Simulation summary

Within r2SCAN, NaY(CO3)2 (space group P-42m) is found to have a net magnetic moment of 0.00 μB/atom.
O4 W1 Zn1 (space group Cmcm) was studied in PBE, where its net magnetic moment equals 0.00 μB/atom.
Cs3BiCl6 (space group P21/c) was studied in PBE, where its net magnetic moment equals 0.00 μB/atom.
Ba1 Se3 Ta1 (space group P63/mmc) was studied in PBE, where its net magnetic moment equals 0.00 μB/atom.